{"formula": "ordered GeTe0.875Se0.125", "sg": "R3m", "case": "electron carriers", "xc": "PBEsol on HSE06 bands + SOC", "remark": "Along at least one direction, the mobility isn't converged", "drift mobility along the a axis at 300 K [cm2/V·s]": 480, "carrier drift mobility in the c direction at 300 K [cm2/V·s]": 1400}